Calculated properties

tetragonal Pd<sub>6</sub>Mg<sub>2</sub>B (P4/mmm)
functional: DFT (r2SCAN)
average QTAIM atomic volume of Mg: 5.8 Å3
average QTAIM atomic volume of Pd: 19.1 Å3
average QTAIM atomic volume of B: 5.9 Å3